{"compound": "NiIrGa2", "space_group": "P4/mmm", "method": "r2SCAN", "reflectance (450 nm) [%]": 39, "reflectance (550 nm) [%]": 45, "reflectance (633 nm) [%]": 47, "reflectance (650 nm) [%]": 50}
{"compound": "MnPtGa", "space_group": "P-6m2", "method": "r2SCAN", "resistivity times mean free path along worst axis [×10⁻¹⁶ Ω m²]": 13.0, "spin polarisation of current [%]": 34}